DFT results

| formula | symmetry | case | functional | remark | result | expt. |
|---|---|---|---|---|---|---|
| P in Cu | - | - | r2SCAN | - | concentration derivative of the stacking fault energy -7.388 mJ/m² per at.%; stacking fault energy (SFE) of the pure host 51.074 mJ/m²; volume change per solute atom 1.298 Å3 | - |
| calcium aluminum iodide CaAl₂I₈ | C2/m | - | r²SCAN+rVV10 | - | V/N 41.8 Å³/atom | - |
| Pb4SiGe3 | R3m | - | r2SCAN | - | formation energy per atom 0.31 eV/atom | - |
| Cu4Al4Se7S | Imm2 | - | r2SCAN | - | mass per unit volume 4.654 g/cm³; mean distance to the closest neighbouring atom 2.364 Å; a-axis lattice constant 7.748 Å; unit cell dimension b 7.786 Å; lattice parameter c 11.20 Å; average of the 4 shortest interatomic distances from the Al site 2.396 Å | - |
| C₅H₁₀BrN₃O | P1̄ | - | r²SCAN+rVV10 | - | Br quadrupolar coupling constant C_Q (absolute value) 20.9 MHz; position of the highest-frequency peak in the bromine NQR spectrum 11.6 MHz | - |
| bcc Ta | - | (111)-plane biaxial strain: -0.5% | HSE06 | - | calculated bandgap 0.00 eV | unstrained Ta (Im-3m): band gap = 0 eV (a metal, no gap) |
| zirconium manganese silicide ZrMnSi | P6̄2m | - | r2SCAN | - | Zr 4d orbital occupancy per atom 3.2; barycentre of the filled part of the Zr 4d band referenced to the Fermi energy -2.11 eV; Mn 3d orbital occupancy per atom 5.7; barycentre of the filled part of the Mn 3d band referenced to the Fermi energy -2.50 eV; Si 3p orbital occupancy per atom 3.2; barycentre of the filled part of the Si 3p band referenced to the Fermi energy -3.07 eV | - |
| sodium copper thorium sulfide Na₂Cu₂ThS₄ | C2/m | - | r²SCAN shifted to the HSE06 gap | - | calculated blueshift of the absorption onset from the bandgap 0.59 eV; photon energy at which the direct absorption coefficient reaches 10 μm⁻¹ 3.37 eV; α_dir(589 nm) 0.19 per μm; ideal solar cell efficiency for a 0.5 μm thick absorber with direct absorption only 12.0 % | - |
| Cu₂Al₂Te₃Se | C2 | electrons | r²SCAN + spin-orbit coupling | - | maximum power factor divided by relaxation time at room temperature 10 ×10¹⁰ W/(m K² s); maximum power factor divided by relaxation time at 600 K 36 ×10¹⁰ W/(m K² s); maximum power factor divided by relaxation time at 900 K 65 ×10¹⁰ W/(m K² s) | - |
| intermetallic CaScZn₄ | F4̄3m | Ag at the Zn position, 1 of 16 replaced | SevenNet-l3i5 (machine-learned potential) | - | substitution energy E_sub 0.00 eV | - |
| intermetallic MnCoPtNi | Pmmm | (001)-plane biaxial strain: +0.75% | WC | - | net magnetization 1.45 μB/atom | - |
| silver gold aluminum oxide AgAuAl₂O₄ | C2/m | - | PBEsol | - | formation energy per atom -2.03 eV/atom | - |
| silver zirconium titanium sulfide AgZrTiS₄ | Imm2 | - | r2SCAN | - | average QTAIM atomic volume of Ag 21.1 Å3; average QTAIM atomic volume of Zr 12.8 Å3; average QTAIM atomic volume of Ti 9.7 Å3; average QTAIM atomic volume of S 25.6 Å3 | - |
| Sr₆AsP₂N | P2₁/c | - | r²SCAN+rVV10 | - | effective electron mass at 12° to the c direction 0.28 m₀; effective mass of electrons in the plane perpendicular to that direction 0.23 m₀ | - |
| lead chromium niobium oxide PbCrNbO₆ | P3̄1c | - | r²SCAN+U | - | V/N 11.8 Å³/atom | - |
| SrCu3O4 | Cmmm | -0.5% uniaxial strain along [010] | PBEsol+U | doubtful | net magnetization 0.12 μB/atom | - |
| C₁₀H₄O₉Sr₂ | C2/c | - | r²SCAN+rVV10 | - | formation energy relative to the convex hull 137 meV per atom; cohesive energy (E_coh) 5.85 eV/atom; mass per unit volume 2.80 g/cm³ | - |
| chalcopyrite CuAlS₂ | - | holes | PBEsol on HSE06 bands + spin-orbit coupling | - | drift mobility at room temperature 57 cm2/V·s; density-of-states-weighted mobility at room temperature 73 cm2/V·s; diffusivity at room temperature 1.5 cm²/s; momentum scattering time (300 K) 42 fs; acoustic phonon contribution to resistivity (to the nearest 5%) 5; conductivity effective mass at room temperature 1.3 m₀ | - |
| MoSSe/PtS₂ van der Waals heterostructure | - | - | HSE06 with r²SCAN's spin-orbit shift | - | calculated band gap E_g of PtS₂ 2.62 eV; calculated band gap E_g of MoSSe 1.94 eV | - |
| (010)-oriented intermetallic CaRhBi surface | Pnma | 9.3 Å thick layer | r²SCAN+SOC | - | work function Φ 3.55 eV | - |
| Ge2NiF6 | P-3 | - | LDA | - | formation energy per atom -2.01 eV/atom | - |
| AlCo2 | Fd-3m | - | LAK | - | calculated bandgap 0.00 eV | - |
| calcium gallium nitride Ca₂GaN | P2₁/m | - | r2SCAN | - | 400–700 nm absorption cross section per volume of a sphere in water in the small-particle limit 26 μm²/μm³; 700–1350 nm absorption cross section per volume of a sphere in water in the small-particle limit 7.6 μm²/μm³ | - |
| Ag₂CdSiTe₃Se | Cm | - | HSE06 | - | calculated bandgap 1.14 eV | - |
| K₂USi₆O₁₅ | C2/c | - | r²SCAN+U | - | μ_0M 0.068 T | - |
| LaY2Cu4Ge4 | Immm | - | r2SCAN | - | La 5d orbital occupancy per atom 2.4; barycentre of the filled part of the La 5d band referenced to the Fermi energy -2.58 eV; La 4f orbital occupancy per atom 0.2; barycentre of the filled part of the La 4f band referenced to the Fermi energy -1.86 eV; Y 4d orbital occupancy per atom 2.2; barycentre of the filled part of the Y 4d band referenced to the Fermi energy -2.68 eV | - |
| Zr6CrSb2 | P-62m | - | r2SCAN | - | ω_p 2.18 eV; v_F,rms 2.33 ×10⁵ m/s; ρ_0 × λ 25.9 ×10⁻¹⁶ Ω m²; minimum plasma frequency 1.41 eV; maximum plasma frequency 3.20 eV; resistivity–mean free path product along the best axis 12.5 ×10⁻¹⁶ Ω m² | - |
| intermetallic YMg₁₁Pt | C2/m | - | r2SCAN | - | number of interstitial electrons per formula unit 4.14 | - |
| potassium yttrium titanium oxide KYTi₂O₆ | C2/c | - | r2SCAN | - | conduction-band density-of-states effective mass 9.3 m₀; conduction band effective density of states N_c at room temperature 7.2e+20 cm⁻³; energy difference between the first and second conduction bands 0.00 eV; m_h* 3.0 m₀; m_h* (DOS) 2.7 m₀; valence band effective density of states N_v at room temperature 1.1e+20 cm⁻³ | - |
| O'3-NaNiO₂ | - | - | r²SCAN+U shifted to the HSE06 gap | - | calculated blueshift of the absorption onset from the bandgap 0.29 eV; photon energy at which the direct absorption coefficient reaches 10 μm⁻¹ 2.74 eV; α_dir(589 nm) 0.00 per μm; ideal solar cell efficiency for a 0.5 μm thick absorber with direct absorption only 10.0 % | - |
| beta-Ga₂O₃ | C2/m | complex of Zn at the Ga position and Ca at the Ga position | r2SCAN | the host may rearrange around Ca_Ga–Zn_Ga(+1) | E_b for (Ca(Ga)-Zn(Ga))• from Ca(Ga)× + Zn(Ga)• (positive if bound) 0.17 eV | - |
| AsSb | C2/m | - | r2SCAN | - | θ_D from elastic constants 211.2 K | - |